Meep, on r2SCAN+U with the gap of HSE06 predicts that triclinic Cr2Al7Y2Ca4SiO24 (P1) has a wire-grid extinction ratio at 365 nm of 3.2 dB and a wire-grid transmittance at 365 nm of 82 %.
an index that was given by hand gives orthorhombic Pt2Ta (Immm) (gap: HSE06, wavelength: 365, period: 100, width: 30, height: 150) (remark: with an index that was given by hand) a wire-grid extinction ratio at 365 nm of 56.9 dB, a wire-grid transmittance at 365 nm of 58 %, a film's refractive index n at 365 nm of 3.99 and a film's extinction coefficient k at 365 nm of 2.63.
Meep, on r2SCAN gives rhombohedral ZrBi6O12 (R-3) a wire-grid extinction ratio at 365 nm of 2.6 dB and a wire-grid transmittance at 365 nm of 92 %.
Meep, on r2SCAN with the gap of HSE06 predicts that ScHf4Ir3Pt2Sn2Bi2Te (Imm2) (gap: HSE06, wavelength: 365, period: 100, width: 30, height: 135) has a wire-grid extinction ratio at 365 nm of 58.8 dB and a wire-grid transmittance at 365 nm of 61 %.
Meep, on r2SCAN with the gap of HSE06 gives cubic Ag3Ge5P6 (I-43m) a wire-grid extinction ratio at 365 nm of 52.9 dB and a wire-grid transmittance at 365 nm of 55 %.
Meep, on r2SCAN gives orthorhombic Ga4Ag4Sr3 (Immm) a wire-grid extinction ratio at 365 nm of 19.7 dB and a wire-grid transmittance at 365 nm of 64 %.